Au1 Ge1 S3 Y1 [Cmcm, No. 63]
functional: r2SCAN
electron effective mass m_e* along the a direction: 0.28 mₑ
effective electron mass in the c direction: 0.34 mₑ
effective mass of electrons along the crystallographic b axis: 5.9 mₑ

diindium pentatelluride [C2/m, No. 12]
functional: r2SCAN+rVV10
⟨V_Bader⟩(In): 23.0 Å3
⟨V_Bader⟩(Te): 39.3 Å3